potassium sodium magnesium antimonide (KNa₂Mg₂Sb₄) (P4/nmm, #129) by r²SCAN → magnetic moment 0.00 μB per formula unit
PbS2 (P63mc) by vdW-DF-cx → net magnetic moment 0.00 μB/formula unit
Cr(N₂H₅)₂(SO₄)₂ (P1̄, #2) by r²SCAN+rVV10 → total magnetic moment 0.00 μB per formula unit
Ba₇I₂F₁₂ (P3̄m1, #164) by r²SCAN → total magnetic moment per formula unit 0.00 μB
potassium niobium tungsten oxide (KNbWO₆) (Ima2, #46) by r²SCAN → magnetic moment 0.00 μB/formula unit
actinium bismuth bromide (AcBiBr) (Cmcm, #63) by r²SCAN+rVV10 → net magnetic moment 0.00 μB per formula unit
LiGeTe₂ (P1̄, #2) by r²SCAN → total spin moment per formula unit 0.00 μB
TiTaCoAl5 (P4/mmm) by r²SCAN (remark: not the ground state) → magnetic moment per formula unit 3.46 μB
Ac5Rh2O12 (C2/m) by r²SCAN → total magnetic moment 0.00 μB per formula unit
gadolinium scandium carbide (Gd₃ScC) (Pm3̄m, #221) by optB86b-vdW+U (remark: another spin order may be lower) → total magnetic moment 23.4 μB per formula unit
GaHfF7 (P-1) by r²SCAN+rVV10 → magnetic moment per formula unit 0.00 μB
copper tungsten oxide (Cu₃W₂O₉) (Pnma, #62) by r²SCAN+U → total spin moment 0.00 μB/formula unit
TiV₂In intermetallic (Fm3̄m, #225) by r²SCAN → total magnetic moment 0.78 μB per formula unit
GdIn₄ intermetallic (P2₁/m, #11) by GGA-PBEsol (remark: another spin order may be lower) → net magnetic moment 7.10 μB per formula unit
lithium palladium platinum arsenide (LiPdPtAs) (P4/nmm, #129) by r²SCAN → magnetic moment 0.00 μB per formula unit
Cu₈Hg₃AuGe₄Te₈S₈ (Cm, #8) by r²SCAN → total magnetization per formula unit 0.00 μ_B
lithium silver antimonide (Li₇Ag₅Sb₄) (P4̄3m, #215) by GGA-PBE → magnetic moment 0.00 μB per formula unit
ZrIrIn (P-62m) by r²SCAN+rVV10 (remark: the magnetic order is undecided) → total spin moment per formula unit 0.08 μB
indium hafnium sulfide (InHf₃S₆) (R3̄, #148) by r²SCAN+rVV10 → net magnetic moment 0.00 μB per formula unit
cesium manganese bromide (CsMnBr₃) (P6₃/mmc, #194) by optB88-vdW (remark: in its own antiferromagnetic order) → total magnetic moment 0.00 μB per formula unit
lanthanum cobalt nickel oxide (La₂CoNiO₅) (P1̄, #2) by GGA-PBEsol (remark: another spin order may be lower) → total magnetic moment per formula unit 1.86 μB
LaThN₂Br (P2/m, #10) by r²SCAN+rVV10 → total spin moment 0.00 μB per formula unit
TiRuO4 (P21/c) by r²SCAN+U → total magnetic moment 0.00 μB/formula unit
scheelite-type AgTcO₄ by HSE → net magnetic moment 0.00 μB/formula unit
potassium lithium barium hydride (KLi₄Ba₃H₁₁) (P2₁2₁2₁, #19) by r²SCAN → magnetic moment per formula unit 0.00 μB
fluorite-type CrO₂ (Fm3̄m, #225) by r²SCAN+SOC (remark: another spin order may be lower) → magnetic moment per formula unit 2.00 μB
Ni₅Zn₂Sn intermetallic (I4/mmm, #139) by r²SCAN → net magnetic moment 0.00 μB/formula unit
KCN (Pmmn) by r²SCAN → total magnetic moment 0.00 μB per formula unit
ZnIn₂SiAs₄ (I4̄2m, #121) by r²SCAN → total magnetic moment per formula unit 0.00 μB
lithium cobalt hafnium oxide (Li₄CoHfO₆) (C2, #5) by r²SCAN+U → total magnetic moment per formula unit 0.00 μB
BaTeS₃ (Pnma, #62) by r²SCAN+rVV10 → total magnetic moment 0.00 μB/formula unit
palladium tin fluoride (PdSnF₈) (Imm2, #44) by HSE → magnetic moment per formula unit 0.00 μB